First-principles data

Within r2SCAN, Sr2ZnSbAs (Cmc2_1) (remark: signs depend on the cell's orientation) is found to have a second-harmonic generation coefficient d31 of 26.9 pm/V, a second-harmonic generation coefficient d33 of -3.51 pm/V and a second-harmonic generation coefficient d32 of -1.54 pm/V.
Cd2SnSiP4 (I-4) was studied in r2SCAN (remark: signs depend on the cell's orientation), where its second-harmonic generation coefficient d14 equals 94.0 pm/V and its second-harmonic generation coefficient d31 equals -23.8 pm/V.
Within r2SCAN, Rb6HgSe4 (P63mc) (remark: signs depend on the cell's orientation) is found to have a second-harmonic generation coefficient d33 of 5.30 pm/V and a second-harmonic generation coefficient d31 of -0.93 pm/V.
CaC2O2N2 (R3c) was studied in r2SCAN (remark: signs depend on the cell's orientation), where its second-harmonic generation coefficient d22 equals -3.49 pm/V, its second-harmonic generation coefficient d31 equals 0.26 pm/V and its second-harmonic generation coefficient d33 equals 0.23 pm/V.
CuZn2InSe4 (I-42m) was studied in r2SCAN (remark: signs depend on the cell's orientation), where its second-harmonic generation coefficient d14 equals 27.8 pm/V.
Within r2SCAN, NaYMgWO6 (P2_1) (remark: signs depend on the cell's orientation) is found to have a second-harmonic generation coefficient d22 of 1.48 pm/V, a second-harmonic generation coefficient d16 of -0.82 pm/V, a second-harmonic generation coefficient d14 of 0.38 pm/V and a second-harmonic generation coefficient d23 of 0.05 pm/V.